Crystal & observed & Functional & Remark & Result \\
\hline
Zr3Cu4Si2 on InGaAs2(110) & - & r2SCAN with HSE06 band edges & this method failed its lab check & electron injection barrier -0.29 eV; hole injection barrier 0.80 eV \\
Ru(0001)/tetragonal zirconia-structured HfO₂(001) interface & - & r2SCAN+rVV10 with HSE06 band edges & - & electron injection barrier 2.23 eV \\
Ti₅Si₃/3C-SiC(001) Schottky junction & Ti5Si3 on SiC (α): Schottky barrier for electrons 0.9 eV (n-type, polycrystalline silicide contact) & r2SCAN with HSE06 band edges & this method failed its lab check & electron injection barrier 0.46 eV; hole injection barrier 1.76 eV \\
Ag(111) on KMgF3(110) (cubic perovskite structure) & - & r2SCAN+rVV10 with HSE06 band edges & - & electron injection barrier 3.48 eV \\
ZnAl₂O₄(110) [Fd-3m] with a ZrTe(10-10) [P-6m2] overlayer & - & r2SCAN+rVV10 with HSE06 band edges & this method failed a lab check: a barrier's change between two metals on one substrate & electron injection barrier 2.06 eV; hole injection barrier 3.98 eV \\
Cu₂HgSiSe₄(010) [Pmn2₁] with a Ti(0001) [P6₃/mmc] overlayer & - & r2SCAN+rVV10 with HSE06 band edges & this method failed a lab check: a barrier's change between two metals on one substrate & electron injection barrier 0.50 eV; hole injection barrier 0.54 eV \\
Ga/GaP(110) Schottky junction & - & r2SCAN with HSE06 band edges & this method failed a lab check: a barrier's change between two contacts on one III–V crystal; this method failed a lab check: a barrier's change between two nitrides or other such compounds on Si or Ge & electron injection barrier 1.44 eV; hole injection barrier 0.80 eV \\
V/AlGaAs₂(001) Schottky junction & - & r2SCAN with HSE06 band edges & this method failed a lab check: a barrier's change between two contacts on one III–V crystal; this method failed a lab check: a barrier's change between two nitrides or other such compounds on Si or Ge & electron injection barrier 1.06 eV; hole injection barrier 0.68 eV \\
LaSn₃/ZnO(10-10) Schottky junction & - & r2SCAN with HSE06 band edges & this method failed its lab check & electron injection barrier -0.21 eV; hole injection barrier 2.71 eV \\
HfZrO₄(001) [P-1] [baddeleyite (001)] with a MoP(10-10) [P-6m2] overlayer, coincidence cell 2 & - & r2SCAN+rVV10 with HSE06 band edges & this method failed a lab check: a barrier's change between two metals on one substrate & electron injection barrier 2.19 eV; hole injection barrier 3.18 eV \\
I4/mmm In(001) on Cc Cu2GeS3(010) & - & r2SCAN+rVV10 with HSE06 band edges & this method failed a lab check: a barrier's change between two metals on one substrate & electron injection barrier 0.558 eV; hole injection barrier 0.672 eV \\
Cd(0001)/Hf-terminated SrHfO₃(101) interface & - & r2SCAN+rVV10 with HSE06 band edges & - & electron injection barrier 2.61 eV \\
Pb(111)/baddeleyite-structured ZrO₂(111) interface & - & r2SCAN+rVV10 with HSE06 band edges & - & electron injection barrier 1.16 eV \\
P4/mmm TaRu(101) on Pnma BaSi2O5(100) & - & r2SCAN+rVV10 with HSE06 band edges & this method failed a lab check: a barrier's change between two metals on one substrate & electron injection barrier 0.87 eV; hole injection barrier 5.81 eV \\
In on α-Ga2O3(0001) & - & r2SCAN with HSE06 band edges & this method failed its lab check & electron injection barrier 1.25 eV; hole injection barrier 3.37 eV \\
ScPdSb(100) [F-43m] with a NiSb₂(101) [Pnnm] overlayer & - & r2SCAN+rVV10 with HSE06 band edges & this method failed a lab check: a barrier's change between two metals on one substrate & electron injection barrier 0.45 eV; hole injection barrier -0.05 eV \\